Computed values

With PBEsol, we obtain for Co4NiPt4Cu (Cm, No. 8) (at 6 GPa) a maximum distance from Ni to its first-shell neighbors of 2.749 Å and a volume strain εV of -2.331 %.

With PBEsol, we obtain for Fe2Co5Ni5 (C2/m, No. 12) (+1% biaxial strain in the (010) plane) a maximum distance from Ni to its first-shell neighbors of 2.512 Å and a relative change in the (010) interplanar spacing of -1.165 %.

Calculations on Co2Ni3Al3 (Amm2, No. 38) (at 7.5 GPa) with PBEsol yield a maximum distance from Ni to its first-shell neighbors of 2.909 Å and a volume strain εV of -3.571 %.